DFT results

compound & symmetry & method & result \\
\hline
Rb2OSeCl4 & Cmcm, no. 63 & r2SCAN+SOC & spin splitting of the valence band 0.00 meV; linear-in-k valence-band spin-splitting parameter 0.00 eV Å; spin-orbit-induced spin splitting in the conduction band 0.00 meV; spin-splitting parameter α of the conduction band 0.00 eV Å \\
kesterite Cu2ZnSnS4 & - & r2SCAN+SOC & spin splitting of the valence band 0.00 meV; spin-orbit-induced spin splitting in the conduction band 0.00 meV; spin-splitting parameter α of the conduction band 0.07 eV Å \\
ZnGe(PO4)2 & C2/m, no. 12 & r2SCAN+SOC & spin splitting of the valence band 0.00 meV; linear-in-k valence-band spin-splitting parameter 0.00 eV Å; spin-orbit-induced spin splitting in the conduction band 0.00 meV; spin-splitting parameter α of the conduction band 0.00 eV Å \\
Y3In3ZrSe8 & R-3m & r2SCAN+SOC & spin splitting of the valence band 0.00 meV; linear-in-k valence-band spin-splitting parameter 0.00 eV Å; spin-orbit-induced spin splitting in the conduction band 0.00 meV; spin-splitting parameter α of the conduction band 0.00 eV Å \\
NaInSi2O6 & C2/c, no. 15 & r2SCAN+SOC & spin splitting of the valence band 0.00 meV; linear-in-k valence-band spin-splitting parameter 0.00 eV Å; spin-orbit-induced spin splitting in the conduction band 0.00 meV; spin-splitting parameter α of the conduction band 0.00 eV Å \\
C16H15N3 & P-1, no. 2 & r2SCAN+SOC & spin splitting of the valence band 0.00 meV; linear-in-k valence-band spin-splitting parameter 0.00 eV Å; spin-orbit-induced spin splitting in the conduction band 0.00 meV; spin-splitting parameter α of the conduction band 0.00 eV Å \\
CeAg3Cl7 & Cm, no. 8 & r2SCAN+SOC & spin splitting of the valence band 15 meV; linear-in-k valence-band spin-splitting parameter 0.17 eV Å; spin-orbit-induced spin splitting in the conduction band 13 meV \\
RbAl2F7 & P2/m, no. 10 & r2SCAN+SOC & spin splitting of the valence band 0.00 meV; linear-in-k valence-band spin-splitting parameter 0.00 eV Å; spin-orbit-induced spin splitting in the conduction band 0.00 meV; spin-splitting parameter α of the conduction band 0.00 eV Å \\